First-principles data

Calculations on cubic Cu$_3$AsTe$_4$ (P$\bar{4}$3m, cubic) with r2SCAN+rVV10 yield a volume of 26.1 Å³/atom.

Calculations on W3Mo3Ru2 (P-4m2) with r2SCAN+SOC yield a volume of 15.3 Å³/atom.